## Cu2HgSnSe2S2 (Fmm2, orthorhombic)
r²SCAN results
arithmetic mean of the phonon frequencies: 152 cm-1
Debye temp. (from avg. phonon frequency): 291 K
maximum phonon gap: 24 cm-1
zero-point energy correction: 28.2 meV per atom
c_V(298 K): 0.282 J g⁻¹ K⁻¹

## Cs4Pa3O10 (I4/mmm)
r²SCAN results
arithmetic mean of the phonon frequencies: 219 cm-1
Debye temp. (from avg. phonon frequency): 419 K
maximum phonon gap: 0 cm-1
zero-point energy correction: 40.7 meV per atom
c_V(298 K): 0.273 J g⁻¹ K⁻¹

## CuMoF6 (P-1, triclinic)
r2SCAN+U results
average vibrational frequency of the copper atoms: 204 cm-1
average vibrational frequency of the molybdenum atoms: 255 cm-1
average vibrational frequency of the fluorine atoms: 302 cm-1

## nickel orthoborate (Pnnm, orthorhombic)
r2SCAN+U results
average vibrational frequency of the nickel atoms: 222 cm-1
average vibrational frequency of the boron atoms: 880 cm-1
average vibrational frequency of the oxygen atoms: 525 cm-1

## tetragonal Ba2CoSi2O7
r2SCAN+U results
average vibrational frequency of the barium atoms: 104 cm-1
average vibrational frequency of the cobalt atoms: 205 cm-1
average vibrational frequency of the silicon atoms: 581 cm-1
average vibrational frequency of the oxygen atoms: 463 cm-1

## ScNbNi2Sn2 (R3m, rhombohedral)
r²SCAN results
average vibrational frequency of the scandium atoms: 224 cm-1
average vibrational frequency of the niobium atoms: 182 cm-1
average vibrational frequency of the nickel atoms: 207 cm-1
average vibrational frequency of the tin atoms: 149 cm-1

## manganese(II) tungstate (P2/c, monoclinic)
r2SCAN+U results
average vibrational frequency of the manganese atoms: 189 cm-1
average vibrational frequency of the tungsten atoms: 194 cm-1
average vibrational frequency of the oxygen atoms: 467 cm-1

## Cs5TlCl6 (C2/m, monoclinic)
r2SCAN+rVV10 results
average vibrational frequency of the cesium atoms: 56 cm-1
average vibrational frequency of the thallium atoms: 38 cm-1
average vibrational frequency of the chlorine atoms: 108 cm-1

## wollastonite-type calcium metagermanate
r²SCAN results
average vibrational frequency of the calcium atoms: 220 cm-1
average vibrational frequency of the germanium atoms: 300 cm-1
average vibrational frequency of the oxygen atoms: 447 cm-1

## samarium(III) arsenate (I41/a, tetragonal)
r²SCAN results
average vibrational frequency of the samarium atoms: 142 cm-1
average vibrational frequency of the arsenic atoms: 334 cm-1
average vibrational frequency of the oxygen atoms: 470 cm-1

## YCo3Ga2 (P6/mmm, hexagonal)
r²SCAN results
average vibrational frequency of the yttrium atoms: 130 cm-1
average vibrational frequency of the cobalt atoms: 182 cm-1
average vibrational frequency of the gallium atoms: 167 cm-1

## Ni2GaSbO6 (R3, rhombohedral)
r2SCAN+U results
average vibrational frequency of the nickel atoms: 237 cm-1
average vibrational frequency of the gallium atoms: 220 cm-1
average vibrational frequency of the antimony atoms: 240 cm-1
average vibrational frequency of the oxygen atoms: 473 cm-1

## C20H20CoN2O8 (P-1)
r2SCAN+rVV10 results
average vibrational frequency of the nitrogen atoms: 726 cm-1
average vibrational frequency of the hydrogen atoms: 1674 cm-1
average vibrational frequency of the cobalt atoms: 203 cm-1
average vibrational frequency of the carbon atoms: 872 cm-1
average vibrational frequency of the oxygen atoms: 496 cm-1

## V3N2 (R-3c)
r²SCAN results
average vibrational frequency of the vanadium atoms: 273 cm-1
average vibrational frequency of the nitrogen atoms: 571 cm-1

## Sb10Se3 (R-3m, rhombohedral)
r2SCAN+rVV10 results
arithmetic mean of the phonon frequencies: 102 cm-1
Debye temp. (from avg. phonon frequency): 196 K
maximum phonon gap: 0 cm-1
zero-point energy correction: 19.0 meV per atom
c_V(298 K): 0.218 J g⁻¹ K⁻¹

## Ni(ClO4)2 (R-3)
r2SCAN+rVV10 results
average vibrational frequency of the nickel atoms: 208 cm-1
average vibrational frequency of the chlorine atoms: 659 cm-1
average vibrational frequency of the oxygen atoms: 504 cm-1